First-principles data

* Ca₃GaN₃ (space group Cmcm): r2SCAN conduction-band effective mass 0.28 m_e
* SiH₈ (space group I4̄m2), at 0.5 GPa: vdW-DF-C09 (remark: doubtful) conduction-band effective mass 0.87 m_e
* LaPtCrO₆ (space group P3̄1c): r2SCAN conduction-band effective mass 3.40 m_e
* RbCdGeP2 (space group P-1): r2SCAN+rVV10 conduction-band effective mass 0.69 m_e
* AgIn2Ga3S4Se4 (space group P2): PBEsol (remark: doubtful: the gap is so narrow that the bands may be inverted) conduction-band effective mass 0.13 m_e
* K₂SrNpCl₈ (space group P2/m): r2SCAN+rVV10 conduction-band effective mass 26.00 m_e
* PbBi₂Te₂Se₂ (space group R3̄m): r2SCAN+rVV10 conduction-band effective mass 0.15 m_e
* RbCuInF6 (space group Imma): r2SCAN conduction-band effective mass 7.70 m_e
* Ac2In(SH)S4 (space group Cmc21): r2SCAN conduction-band effective mass 0.34 m_e
* CuFe₂Cl₆ (space group Cc): r2SCAN+U+rVV10 conduction-band effective mass 43.00 m_e
* TiSi₃C₄ (space group R3m): GFN1-xTB (tight binding) conduction-band effective mass 2.20 m_e
* AgNCO (space group P21/m), sheet, 1 layer: rVV10 conduction-band effective mass 0.60 m_e
* GaH₄Br (space group P1): r2SCAN+rVV10 conduction-band effective mass 1.20 m_e
* C28H26Mn2N4O10 (space group P-1): r2SCAN+rVV10 conduction-band effective mass 4.20 m_e
* LiZnSH (space group R3̄m): r2SCAN conduction-band effective mass 0.74 m_e
* nickel tantalate (space group P321): r2SCAN+U conduction-band effective mass 2.60 m_e
* MgZn₃Se₂Te₂ (space group Cmm2): r2SCAN conduction-band effective mass 0.15 m_e
* ZnCdAlGa₃O₈ (space group P1̄): r2SCAN+D3(BJ) conduction-band effective mass 0.26 m_e
* C₅H₄N₂O₃S₂ (space group P1̄), at 2 GPa: HISS conduction-band effective mass 2.07 m_e
* LiTlPtO₄ (space group Imma): r2SCAN conduction-band effective mass 0.63 m_e
* In7P2As2Sb3 (space group I-4m2): HSE06 (remark: doubtful: the gap is so narrow that the bands may be inverted) conduction-band effective mass 0.02 m_e
* Rb3Fe(PO4)2 (space group C2/m): r2SCAN+U conduction-band effective mass 8.60 m_e
* C₂₈H₄₆Li₂N₄ (space group P1̄): r2SCAN+rVV10 conduction-band effective mass 35.00 m_e
* AcPuO₅H (space group C2/c): r2SCAN conduction-band effective mass 7.70 m_e
* Zr₃PS₃ (space group I4₁32): r2SCAN conduction-band effective mass 0.63 m_e
* C₁₀H₈F₃NO₃S (space group P2₁): r2SCAN+rVV10 conduction-band effective mass 4.80 m_e
* Na2CaHfTe4 (space group P2/m): HISS+SOC (remark: doubtful) conduction-band effective mass 0.42 m_e
* SrSbS₄ (space group P1̄), +1.5% biaxial strain in the (001) plane: r2SCAN conduction-band effective mass 0.55 m_e
* Cs₄GaCl₅ (space group I4): r2SCAN+rVV10 conduction-band effective mass 0.98 m_e
* C₅H₁₂Te₄ (space group I4̄): rVV10 conduction-band effective mass 0.77 m_e
* CsUTe₂Cl (space group P2₁/m): r2SCAN+rVV10 conduction-band effective mass 8.00 m_e
* Rb2PrGdO4 (space group P-3m1): r2SCAN conduction-band effective mass 0.82 m_e